[r2SCAN with the coupling to phonons] NaCl-type ScC: electronic heat capacity coefficient γel (r2SCAN functional) = 5.08 mJ/(mol K²) [measured: Sommerfeld coefficient 6 mJ/(mol K²) (low-temperature specific heat)]
[PBEsol+DMFT] ScIrCoSn [F-43m], (110) surface, 6.7 Å film: Sommerfeld coefficient γ = 14.360 mJ/(mol K²)
[PBEsol+DMFT] Zr4FeNiAs2 [Pm]: Sommerfeld coefficient γ = 16.792 mJ/(mol K²)
[r2SCAN] Pt2CdSi [Pmmn]: distance to the convex hull = 0.0 meV per atom, cohesive energy of the solid = 4.91 eV per atom, total density of states (TDOS) at EF = 0.27 per eV per atom, bare electronic specific heat coefficient γ = 2.60 mJ/(mol K²), mass density = 12.56 g/cm³, E_form (SOC) = -0.600 eV per atom
[r2SCAN+rVV10] Ag2HgGeTeS3 [Cm]: lattice vibrational entropy at 50 K = 77.6 J/(mol K), lattice vibrational entropy at 100 K = 152.8 J/(mol K), lattice vibrational entropy at 200 K = 260.0 J/(mol K), lattice vibrational entropy at 298 K = 332.8 J/(mol K), lattice vibrational entropy at 600 K = 467.2 J/(mol K), lattice vibrational entropy at 1000 K = 568.0 J/(mol K)
[r2SCAN] Fe2WAl [P4/mmm]: distance to the convex hull = 134 meV per atom, cohesive energy of the solid = 5.26 eV per atom, total density of states (TDOS) at EF = 0.45 per eV per atom, bare electronic specific heat coefficient γ = 4.20 mJ/(mol K²), mass density = 10.28 g/cm³, E_form (SOC) = -0.030 eV per atom
[r2SCAN] LaEuGa3O7 [Cmm2]: distance to the convex hull = 16 meV per atom, cohesive energy of the solid = 5.54 eV per atom, total density of states (TDOS) at EF = 0.21 per eV per atom, bare electronic specific heat coefficient γ = 5.9 mJ/(mol K²), mass density = 5.91 g/cm³
[r2SCAN] MgRh2Ga2 [P4/mbm]: distance to the convex hull = 19 meV per atom, cohesive energy of the solid = 4.33 eV per atom, total density of states (TDOS) at EF = 0.28 per eV per atom, bare electronic specific heat coefficient γ = 3.30 mJ/(mol K²), mass density = 8.27 g/cm³
[r2SCAN] Zr3PtC [Cmcm]: distance to the convex hull = 0.0 meV per atom, cohesive energy of the solid = 7.02 eV per atom, total density of states (TDOS) at EF = 0.52 per eV per atom, bare electronic specific heat coefficient γ = 6.10 mJ/(mol K²), mass density = 9.02 g/cm³, E_form (SOC) = -0.947 eV per atom
[PBEsol+DMFT] α-Ti [P63/mmc]: Sommerfeld coefficient γ = 2.659 mJ/(mol K²) [measured: Sommerfeld coefficient 3.3 mJ/(mol K²) (low temperature)]
[r2SCAN, harmonic] ordered Sn0.75Si0.25O2 [Immm], element: Si: upper bound over lower bound of the lowest forbidden phonon frequency range (DFT-r2SCAN, 1 if there is none) = 1, zero-point energy (ZPE) calculated with r2SCAN = 78.1 meV per atom, harmonic vibrational entropy at 298 K from r2SCAN = 47.1 J/(mol K), mean vibration frequency of silicon atoms with the r²SCAN meta-GGA = 416 cm⁻¹, average force constant of the Si atoms from the r2SCAN meta-GGA = 335 N/m, RMS displacement of Si along one axis at 0 K (r2SCAN) = 0.0427 angstrom
[r2SCAN, harmonic, at constant volume] ScPtAl [Pnma]: r²SCAN-calculated harmonic lattice heat capacity Cv at 298 K = 69.0 J/(mol K)